{"formula": "orthorhombic Ti₄Co₃Ni", "sg": "#38", "xc": "HSE", "near-Fermi-level density of states (DOS, window half-width ≈ 0.2 eV) [states/eV per atom]": 0.407}
{"formula": "PbI₂(0001) (P6₃mc) [4H polytype] on a LaNbO₄(221̄) (C2/c) substrate", "xc": "r2SCAN+rVV10", "work of separation W_sep [J m⁻²]": 0.40, "minimum interfacial distance [Å]": 2.22, "interfacial dipole energy [eV]": 0.15}
{"formula": "CaTa2O6", "sg": "P-31m", "xc": "HSE", "theoretical minimum direct energy gap [eV]": 5.92, "theoretical band gap with SOC [eV]": 5.90, "density [g cm⁻³]": 6.86, "signed distance to the hull of all other phases (positive above) [meV per atom]": 29, "measured": "CaTa2O6 (phase not stated): band gap = 4.0 eV"}
{"formula": "BaCeO2Cl", "sg": "P4mm", "xc": "r2SCAN+U shifted to the HSE06 gap", "static refractive index n(0)": 1.77, "high-frequency dielectric constant": 3.14, "n at 589 nm": 1.81, "long-wavelength Δn": 0.056, "double refraction for 589 nm light": 0.067, "direct absorption edge (α = 1 μm⁻¹) [eV]": 2.99}
{"formula": "trigonal MoCu₃Al₆", "sg": "#156", "xc": "SevenNet-0 (machine-learned potential)", "minimum optical phonon frequency ω_min at the Γ point (imaginary modes negative) [cm-1]": 57.35}
{"formula": "monoclinic Mg₃(TeO₃)₂Br₂", "sg": "#12", "xc": "r2SCAN+rVV10", "average partial charge on magnesium by Bader partitioning [e]": 1.76, "average partial charge on tellurium by Bader partitioning [e]": 2.32, "average partial charge on bromine by Bader partitioning [e]": -0.80, "average partial charge on oxygen by Bader partitioning [e]": -1.39}
{"formula": "orthorhombic CaZn₂(O₂)(PO₄)₂", "sg": "#60", "xc": "HSE", "theoretical minimum direct energy gap [eV]": 3.43}
{"formula": "hexagonal AgCu₂", "sg": "#194", "xc": "r²SCAN", "e-ph resistivity at 300 K (I ∥ ab) [μΩ-cm]": 2.751, "phonon-limited resistivity along the c axis at 300 K [μΩ-cm]": 2.927, "electron-phonon coupling constant λ": 0.185, "300 K electron mean free path [nm]": 29.26}
{"formula": "rhombohedral arsenic triiodide", "sg": "#148", "xc": "BEEF-vdW", "lattice parameter a [Å]": 7.619, "unit-cell edge length c [Å]": 23.095, "measured": "a = 7.19, c = 21.38 Å (DO5)"}
{"formula": "rhombohedral PaVCo₂H₆", "sg": "#166", "xc": "r²SCAN", "CIELAB lightness": 73, "colour parameter a*": -1, "CIELAB b*": 1, "colour coordinate C* (CIELAB)": 2}
{"formula": "monoclinic CsOH·3H₂O", "sg": "#14", "xc": "r2SCAN+rVV10", "vibrational Helmholtz free energy at 50 K [meV per atom]": 203, "vibrational Helmholtz free energy at 100 K [meV per atom]": 201, "vibrational Helmholtz free energy at 200 K [meV per atom]": 191, "vibrational Helmholtz free energy at 298 K [meV per atom]": 176, "vibrational Helmholtz free energy at 600 K [meV per atom]": 108, "vibrational Helmholtz free energy at 1000 K [meV per atom]": -20}
{"formula": "rhombohedral CsRbK₂ZnAs₂", "sg": "#160", "xc": "PBEsol+U", "atomic volume [A^3/atom]": 39.0}
{"formula": "tetragonal GaBF₄", "sg": "#121", "xc": "r²SCAN", "distance to the convex hull [meV per atom]": 29, "cohesive energy Ec [eV atom⁻¹]": 4.71, "density [g cm⁻³]": 2.83}
{"formula": "trigonal Mo₃Ir₂NiSi₃", "sg": "#156", "xc": "DFT-LDA", "formation enthalpy [eV atom⁻¹]": 0.00}
{"formula": "tetragonal WRuAl₂", "sg": "#123", "xc": "PET-OMat-S (machine-learned potential)", "minimum optical phonon frequency ω_min at the Γ point (imaginary modes negative) [cm-1]": -93.60}
{"formula": "rhombohedral YWN₃", "sg": "#161", "xc": "at 0 K, r2SCAN", "largest clamped electro-optic coefficient [pm/V]": 16.73, "maximum clamped EO figure of merit n³r/εr (εr in the field direction) [pm/V]": 15.18, "clamped (n³r)_max [pm/V]": 547.2}
{"formula": "tetragonal RbCuPS₄", "sg": "#140", "xc": "r2SCAN+rVV10", "atomic volume [A^3/atom]": 28.2}
{"formula": "Gd2Po4O11", "sg": "C2/c", "xc": "HSE", "theoretical bandgap energy [eV]": 2.80}
{"formula": "tetragonal Li₂HgHfF₈(1 1 0) slab", "sg": "#82", "xc": "r²SCAN", "remark": "may be polar", "specific surface energy [J m⁻²]": 0.76}
{"formula": "monoclinic SrTeS₃", "sg": "#11", "xc": "r2SCAN+rVV10", "distance to the convex hull [meV per atom]": 109, "cohesive energy Ec [eV atom⁻¹]": 3.66, "density [g cm⁻³]": 4.11, "formation energy per atom including spin-orbit coupling [eV atom⁻¹]": -0.917}
{"formula": "orthorhombic NbCo₂", "sg": "#71", "xc": "PBEsol+SOC", "near-Fermi-level density of states (DOS, window half-width ≈ 0.4 eV) [states/eV per atom]": 1.354, "max. atomic spin moment ms [Bohr magnetons]": 0.841, "maximum absolute local orbital moment [Bohr magnetons]": 0.056}
{"formula": "tetragonal AgCu₂SbSe₄", "sg": "#82", "xc": "r2SCAN+rVV10", "shear modulus [GPa]": 17, "Young's modulus of elasticity [GPa]": 48}
{"formula": "triclinic C₂₄H₂₄N₆O₈S₂Zn", "sg": "#2", "xc": "r2SCAN+rVV10 shifted to the HSE06 gap", "theoretical absorption onset relative to the band gap [eV]": 0.10, "direct absorption edge (α = 10 μm⁻¹) [eV]": 2.91, "direct absorption coefficient at 589 nm [per μm]": 0.00, "η_max of an ideal 0.5 μm thick solar cell (direct transitions only) [%]": 6.2}
{"formula": "trigonal InGa₂N₂As", "sg": "#156", "case": "+1.2% biaxial strain in the (10-10) plane", "xc": "HISS", "atomic volume [A^3/atom]": 16.1}